DFT (PBEsol) gives Li2MnBr2Cl2 (Pmm2) ((2+2) SL) an energy of formation of -1.4 eV/atom.

r2SCAN+rVV10 predicts that K3AgAu3 (Cmcm) has an energy of formation of -0.2 eV/atom.